Calculated properties

Within r2SCAN with spin–orbit coupling, hole-type charge carriers in monoclinic F6K3Y (remark: The holes are so heavy that they may hop rather than move in bands, which the calculation assumes) is found to have a Seebeck coefficient at 900 K and a carrier concentration of 1e+18 cm⁻³ of 916 uV/K, a Seebeck coefficient at 900 K and a carrier concentration of 1e+19 cm⁻³ of 718 uV/K, a Seebeck coefficient at 900 K and a carrier concentration of 1e+20 cm⁻³ of 520 uV/K and a Seebeck coefficient at 900 K and a carrier concentration of 1e+21 cm⁻³ of 322 uV/K.

Conduction electrons in FO3TaZn (space group #2) was studied in HSE06 with spin–orbit coupling, where its Seebeck coefficient at 900 K and a carrier concentration of 1e+18 cm⁻³ equals -763 uV/K, its Seebeck coefficient at 900 K and a carrier concentration of 1e+19 cm⁻³ equals -564 uV/K, its Seebeck coefficient at 900 K and a carrier concentration of 1e+20 cm⁻³ equals -367 uV/K and its Seebeck coefficient at 900 K and a carrier concentration of 1e+21 cm⁻³ equals -176 uV/K.

Within HSE06 with spin–orbit coupling, conduction electrons in AgHfVO5 (silver hafnium vanadium oxide) (space group #15) is found to have a Seebeck coefficient at 900 K and a carrier concentration of 1e+18 cm⁻³ of -758 uV/K, a Seebeck coefficient at 900 K and a carrier concentration of 1e+19 cm⁻³ of -560 uV/K, a Seebeck coefficient at 900 K and a carrier concentration of 1e+20 cm⁻³ of -362 uV/K and a Seebeck coefficient at 900 K and a carrier concentration of 1e+21 cm⁻³ of -174 uV/K.

Electrons in Na3BS3 (space group C2/c) was studied in r2SCAN with spin–orbit coupling, where its Seebeck coefficient at 900 K and a carrier concentration of 1e+18 cm⁻³ equals -773 uV/K, its Seebeck coefficient at 900 K and a carrier concentration of 1e+19 cm⁻³ equals -574 uV/K, its Seebeck coefficient at 900 K and a carrier concentration of 1e+20 cm⁻³ equals -376 uV/K and its Seebeck coefficient at 900 K and a carrier concentration of 1e+21 cm⁻³ equals -179 uV/K.

Hole-type charge carriers in BaAgBiTe3 (barium silver bismuth telluride) (space group #11) was studied in r2SCAN with spin–orbit coupling (remark: The undoped crystal's own electrons and holes change the coefficient by 10 μV/K or more up to 10¹⁸ per cm³ at 300 K, up to 10¹⁹ at 600 K and up to 10²⁰ at 900 K, and the second set's often at heavier doping and lower temperature too. Those values, of which some even have their sign reversed, hang on the gap, and on giving electrons and holes the same relaxation time. r2SCAN usually makes a gap too narrow. HSE06 gives these bands a gap of 0.54 eV), where its Seebeck coefficient at 900 K and a carrier concentration of 1e+18 cm⁻³ equals -113 uV/K, its Seebeck coefficient at 900 K and a carrier concentration of 1e+19 cm⁻³ equals -75 uV/K, its Seebeck coefficient at 900 K and a carrier concentration of 1e+20 cm⁻³ equals 167 uV/K and its Seebeck coefficient at 900 K and a carrier concentration of 1e+21 cm⁻³ equals 55 uV/K.

Within HSE06 with spin–orbit coupling, hole-type charge carriers in ScInS2 (scandium indium sulfide) (space group #166) is found to have a Seebeck coefficient at 900 K and a carrier concentration of 1e+18 cm⁻³ of 409 uV/K, a Seebeck coefficient at 900 K and a carrier concentration of 1e+19 cm⁻³ of 318 uV/K and a Seebeck coefficient at 900 K and a carrier concentration of 1e+20 cm⁻³ of 142 uV/K.

Electrons in Ag3HfF7 (space group Cm) was studied in r2SCAN with spin–orbit coupling, where its Seebeck coefficient at 900 K and a carrier concentration of 1e+18 cm⁻³ equals -585 uV/K, its Seebeck coefficient at 900 K and a carrier concentration of 1e+19 cm⁻³ equals -387 uV/K, its Seebeck coefficient at 900 K and a carrier concentration of 1e+20 cm⁻³ equals -198 uV/K and its Seebeck coefficient at 900 K and a carrier concentration of 1e+21 cm⁻³ equals -62 uV/K.

Within HSE06 with spin–orbit coupling, conduction electrons in La2O2Te (space group #139) is found to have a Seebeck coefficient at 900 K and a carrier concentration of 1e+18 cm⁻³ of -814 uV/K, a Seebeck coefficient at 900 K and a carrier concentration of 1e+19 cm⁻³ of -615 uV/K, a Seebeck coefficient at 900 K and a carrier concentration of 1e+20 cm⁻³ of -416 uV/K and a Seebeck coefficient at 900 K and a carrier concentration of 1e+21 cm⁻³ of -215 uV/K.

Conduction electrons in O6Sb2W (space group #2) was studied in HSE06 with spin–orbit coupling, where its Seebeck coefficient at 900 K and a carrier concentration of 1e+18 cm⁻³ equals -620 uV/K, its Seebeck coefficient at 900 K and a carrier concentration of 1e+19 cm⁻³ equals -421 uV/K, its Seebeck coefficient at 900 K and a carrier concentration of 1e+20 cm⁻³ equals -223 uV/K and its Seebeck coefficient at 900 K and a carrier concentration of 1e+21 cm⁻³ equals -46 uV/K.

Hole-type charge carriers in Nb2C (niobium carbide) (space group #164) was studied in r2SCAN with spin–orbit coupling (remark: The undoped crystal's own electrons and holes change the coefficient by 10 μV/K or more up to 10²¹ per cm³ at 300 K, up to 10²¹ at 600 K and up to 10²¹ at 900 K, and the second set's often at heavier doping and lower temperature too. Those values, of which some even have their sign reversed, hang on the overlap, and on giving electrons and holes the same relaxation time. r2SCAN can close a real gap. HSE06 gives these bands no gap), where its Seebeck coefficient at 900 K and a carrier concentration of 1e+18 cm⁻³ equals -42 uV/K, its Seebeck coefficient at 900 K and a carrier concentration of 1e+19 cm⁻³ equals -41 uV/K, its Seebeck coefficient at 900 K and a carrier concentration of 1e+20 cm⁻³ equals -41 uV/K and its Seebeck coefficient at 900 K and a carrier concentration of 1e+21 cm⁻³ equals -30 uV/K.

Within HSE06 with spin–orbit coupling, conduction electrons in CsNbF6 (cesium niobium fluoride) (space group #148) (remark: The electrons are so heavy that they may hop rather than move in bands, which the calculation assumes) is found to have a Seebeck coefficient at 900 K and a carrier concentration of 1e+18 cm⁻³ of -879 uV/K, a Seebeck coefficient at 900 K and a carrier concentration of 1e+19 cm⁻³ of -680 uV/K, a Seebeck coefficient at 900 K and a carrier concentration of 1e+20 cm⁻³ of -482 uV/K and a Seebeck coefficient at 900 K and a carrier concentration of 1e+21 cm⁻³ of -281 uV/K.

Within HSE06 with spin–orbit coupling, hole-type charge carriers in La3BiO3 (lanthanum bismuth oxide) (space group #12) is found to have a Seebeck coefficient at 900 K and a carrier concentration of 1e+18 cm⁻³ of 520 uV/K, a Seebeck coefficient at 900 K and a carrier concentration of 1e+19 cm⁻³ of 449 uV/K, a Seebeck coefficient at 900 K and a carrier concentration of 1e+20 cm⁻³ of 259 uV/K and a Seebeck coefficient at 900 K and a carrier concentration of 1e+21 cm⁻³ of 76 uV/K.

Conduction electrons in CuScTiS4 (copper scandium titanium sulfide) (space group #74) was studied in HSE06 with spin–orbit coupling, where its Seebeck coefficient at 900 K and a carrier concentration of 1e+18 cm⁻³ equals 43 uV/K, its Seebeck coefficient at 900 K and a carrier concentration of 1e+19 cm⁻³ equals -143 uV/K, its Seebeck coefficient at 900 K and a carrier concentration of 1e+20 cm⁻³ equals -208 uV/K and its Seebeck coefficient at 900 K and a carrier concentration of 1e+21 cm⁻³ equals -106 uV/K.

Within HSE06 with spin–orbit coupling, hole-type charge carriers in Sn3O4 (tin oxide) (space group #55) is found to have a Seebeck coefficient at 900 K and a carrier concentration of 1e+18 cm⁻³ of 679 uV/K, a Seebeck coefficient at 900 K and a carrier concentration of 1e+19 cm⁻³ of 481 uV/K, a Seebeck coefficient at 900 K and a carrier concentration of 1e+20 cm⁻³ of 285 uV/K and a Seebeck coefficient at 900 K and a carrier concentration of 1e+21 cm⁻³ of 106 uV/K.

Within r2SCAN with spin–orbit coupling, conduction electrons in famatinite-type AsCu3Se4 (remark: The undoped crystal's own electrons and holes change the coefficient by 10 μV/K or more up to 10²¹ per cm³ at 300 K, up to 10²¹ at 600 K and up to 10²¹ at 900 K, and the second set's often at heavier doping and lower temperature too. Those values, of which some even have their sign reversed, hang on the overlap, and on giving electrons and holes the same relaxation time. r2SCAN can close a real gap. HSE06 gives these bands no gap) is found to have a Seebeck coefficient at 900 K and a carrier concentration of 1e+18 cm⁻³ of 43 uV/K, a Seebeck coefficient at 900 K and a carrier concentration of 1e+19 cm⁻³ of 43 uV/K, a Seebeck coefficient at 900 K and a carrier concentration of 1e+20 cm⁻³ of 41 uV/K and a Seebeck coefficient at 900 K and a carrier concentration of 1e+21 cm⁻³ of 18 uV/K.

Conduction electrons in CsAuF4 (cesium gold fluoride) (space group #71) was studied in r2SCAN with spin–orbit coupling, where its Seebeck coefficient at 900 K and a carrier concentration of 1e+18 cm⁻³ equals -793 uV/K, its Seebeck coefficient at 900 K and a carrier concentration of 1e+19 cm⁻³ equals -595 uV/K, its Seebeck coefficient at 900 K and a carrier concentration of 1e+20 cm⁻³ equals -396 uV/K and its Seebeck coefficient at 900 K and a carrier concentration of 1e+21 cm⁻³ equals -194 uV/K.

Within HSE06 with spin–orbit coupling, hole-type charge carriers in scheelite-type F4SrZn (remark: The holes are so heavy that they may hop rather than move in bands, which the calculation assumes) is found to have a Seebeck coefficient at 900 K and a carrier concentration of 1e+18 cm⁻³ of 870 uV/K, a Seebeck coefficient at 900 K and a carrier concentration of 1e+19 cm⁻³ of 672 uV/K, a Seebeck coefficient at 900 K and a carrier concentration of 1e+20 cm⁻³ of 474 uV/K and a Seebeck coefficient at 900 K and a carrier concentration of 1e+21 cm⁻³ of 279 uV/K.

Hole-type charge carriers in 2H-S2Sn was studied in HSE06 with spin–orbit coupling, where its Seebeck coefficient at 900 K and a carrier concentration of 1e+18 cm⁻³ equals 865 uV/K, its Seebeck coefficient at 900 K and a carrier concentration of 1e+19 cm⁻³ equals 667 uV/K, its Seebeck coefficient at 900 K and a carrier concentration of 1e+20 cm⁻³ equals 469 uV/K and its Seebeck coefficient at 900 K and a carrier concentration of 1e+21 cm⁻³ equals 274 uV/K.

Within HSE06 with spin–orbit coupling, conduction electrons in BaMo4O16P2 (space group #121) (remark: The electrons are so heavy that they may hop rather than move in bands, which the calculation assumes) is found to have a Seebeck coefficient at 900 K and a carrier concentration of 1e+18 cm⁻³ of -840 uV/K, a Seebeck coefficient at 900 K and a carrier concentration of 1e+19 cm⁻³ of -642 uV/K, a Seebeck coefficient at 900 K and a carrier concentration of 1e+20 cm⁻³ of -444 uV/K and a Seebeck coefficient at 900 K and a carrier concentration of 1e+21 cm⁻³ of -243 uV/K.

Hole-type charge carriers in Sr3Sc2Bi4 intermetallic (space group #12) was studied in HSE06 with spin–orbit coupling, where its Seebeck coefficient at 900 K and a carrier concentration of 1e+18 cm⁻³ equals 170 uV/K, its Seebeck coefficient at 900 K and a carrier concentration of 1e+19 cm⁻³ equals 217 uV/K, its Seebeck coefficient at 900 K and a carrier concentration of 1e+20 cm⁻³ equals 242 uV/K and its Seebeck coefficient at 900 K and a carrier concentration of 1e+21 cm⁻³ equals 93 uV/K.

Holes in hexagonal Dy(OH)3 (space group P63/m) was studied in r2SCAN with spin–orbit coupling, where its Seebeck coefficient at 900 K and a carrier concentration of 1e+18 cm⁻³ equals 714 uV/K, its Seebeck coefficient at 900 K and a carrier concentration of 1e+19 cm⁻³ equals 516 uV/K, its Seebeck coefficient at 900 K and a carrier concentration of 1e+20 cm⁻³ equals 323 uV/K and its Seebeck coefficient at 900 K and a carrier concentration of 1e+21 cm⁻³ equals 157 uV/K.

Within HSE06 with spin–orbit coupling, conduction electrons in Pb3Zr2TiO9 (lead zirconium titanium oxide) (space group #8) is found to have a Seebeck coefficient at 900 K and a carrier concentration of 1e+18 cm⁻³ of -639 uV/K, a Seebeck coefficient at 900 K and a carrier concentration of 1e+19 cm⁻³ of -441 uV/K, a Seebeck coefficient at 900 K and a carrier concentration of 1e+20 cm⁻³ of -249 uV/K and a Seebeck coefficient at 900 K and a carrier concentration of 1e+21 cm⁻³ of -85 uV/K.

Conduction electrons in FLaTe (space group #194) was studied in HSE06 with spin–orbit coupling, where its Seebeck coefficient at 900 K and a carrier concentration of 1e+18 cm⁻³ equals -484 uV/K, its Seebeck coefficient at 900 K and a carrier concentration of 1e+19 cm⁻³ equals -289 uV/K and its Seebeck coefficient at 900 K and a carrier concentration of 1e+20 cm⁻³ equals -124 uV/K.

Within r2SCAN with spin–orbit coupling, conduction electrons in BaLaGaS4 (barium lanthanum gallium sulfide) (space group #11) is found to have a Seebeck coefficient at 900 K and a carrier concentration of 1e+18 cm⁻³ of -589 uV/K, a Seebeck coefficient at 900 K and a carrier concentration of 1e+19 cm⁻³ of -391 uV/K, a Seebeck coefficient at 900 K and a carrier concentration of 1e+20 cm⁻³ of -201 uV/K and a Seebeck coefficient at 900 K and a carrier concentration of 1e+21 cm⁻³ of -54 uV/K.

Within r2SCAN with spin–orbit coupling, hole-type charge carriers in TbCuPb intermetallic (space group #186) (remark: The undoped crystal's own electrons and holes change the coefficient by 10 μV/K or more up to 10²⁰ per cm³ at 300 K, up to 10²⁰ at 600 K and up to 10²¹ at 900 K, and the second set's often at heavier doping and lower temperature too. Those values, of which some even have their sign reversed, hang on the overlap, and on giving electrons and holes the same relaxation time. r2SCAN can close a real gap. In the DFT code and without spin-orbit coupling, HSE06 gives these bands no gap) is found to have a Seebeck coefficient at 900 K and a carrier concentration of 1e+18 cm⁻³ of -34 uV/K, a Seebeck coefficient at 900 K and a carrier concentration of 1e+19 cm⁻³ of -34 uV/K, a Seebeck coefficient at 900 K and a carrier concentration of 1e+20 cm⁻³ of -32 uV/K and a Seebeck coefficient at 900 K and a carrier concentration of 1e+21 cm⁻³ of 15 uV/K.

Hole-type charge carriers in BaZnO2 (barium zinc oxide) (space group #63) was studied in HSE06 with spin–orbit coupling, where its Seebeck coefficient at 900 K and a carrier concentration of 1e+18 cm⁻³ equals 785 uV/K, its Seebeck coefficient at 900 K and a carrier concentration of 1e+19 cm⁻³ equals 587 uV/K, its Seebeck coefficient at 900 K and a carrier concentration of 1e+20 cm⁻³ equals 390 uV/K and its Seebeck coefficient at 900 K and a carrier concentration of 1e+21 cm⁻³ equals 201 uV/K.

Conduction electrons in Ag3O4P (space group #218) was studied in HSE06 with spin–orbit coupling, where its Seebeck coefficient at 900 K and a carrier concentration of 1e+18 cm⁻³ equals -526 uV/K, its Seebeck coefficient at 900 K and a carrier concentration of 1e+19 cm⁻³ equals -329 uV/K and its Seebeck coefficient at 900 K and a carrier concentration of 1e+20 cm⁻³ equals -149 uV/K.

Within HSE06 with spin–orbit coupling, hole-type charge carriers in rutile O2Pt is found to have a Seebeck coefficient at 900 K and a carrier concentration of 1e+18 cm⁻³ of 6 uV/K, a Seebeck coefficient at 900 K and a carrier concentration of 1e+19 cm⁻³ of 479 uV/K, a Seebeck coefficient at 900 K and a carrier concentration of 1e+20 cm⁻³ of 314 uV/K and a Seebeck coefficient at 900 K and a carrier concentration of 1e+21 cm⁻³ of 170 uV/K.

Within HSE06 with spin–orbit coupling, hole-type charge carriers in Na3AgS2 (sodium silver sulfide) (space group #72) is found to have a Seebeck coefficient at 900 K and a carrier concentration of 1e+18 cm⁻³ of 787 uV/K, a Seebeck coefficient at 900 K and a carrier concentration of 1e+19 cm⁻³ of 589 uV/K, a Seebeck coefficient at 900 K and a carrier concentration of 1e+20 cm⁻³ of 391 uV/K and a Seebeck coefficient at 900 K and a carrier concentration of 1e+21 cm⁻³ of 201 uV/K.

Within HSE06 with spin–orbit coupling, conduction electrons in SrBiO3 (strontium bismuth oxide) (space group #167) is found to have a Seebeck coefficient at 900 K and a carrier concentration of 1e+18 cm⁻³ of 7 uV/K, a Seebeck coefficient at 900 K and a carrier concentration of 1e+19 cm⁻³ of 7 uV/K, a Seebeck coefficient at 900 K and a carrier concentration of 1e+20 cm⁻³ of 7 uV/K and a Seebeck coefficient at 900 K and a carrier concentration of 1e+21 cm⁻³ of 2 uV/K.

Within r2SCAN with spin–orbit coupling, electrons in MgNb2O6 (space group P42/mnm) is found to have a Seebeck coefficient at 900 K and a carrier concentration of 1e+18 cm⁻³ of -768 uV/K, a Seebeck coefficient at 900 K and a carrier concentration of 1e+19 cm⁻³ of -569 uV/K, a Seebeck coefficient at 900 K and a carrier concentration of 1e+20 cm⁻³ of -371 uV/K and a Seebeck coefficient at 900 K and a carrier concentration of 1e+21 cm⁻³ of -173 uV/K.

Within r2SCAN with spin–orbit coupling, conduction electrons in BeP2 (beryllium phosphide) (space group #15) (remark: The undoped crystal's own electrons and holes change the coefficient by 10 μV/K or more up to 10¹⁸ per cm³ at 900 K, and the second set's often at heavier doping and lower temperature too. Those values hang on the gap, and on giving electrons and holes the same relaxation time. r2SCAN usually makes a gap too narrow. HSE06 gives these bands a gap of 1.53 eV) is found to have a Seebeck coefficient at 900 K and a carrier concentration of 1e+18 cm⁻³ of -605 uV/K, a Seebeck coefficient at 900 K and a carrier concentration of 1e+19 cm⁻³ of -492 uV/K, a Seebeck coefficient at 900 K and a carrier concentration of 1e+20 cm⁻³ of -298 uV/K and a Seebeck coefficient at 900 K and a carrier concentration of 1e+21 cm⁻³ of -127 uV/K.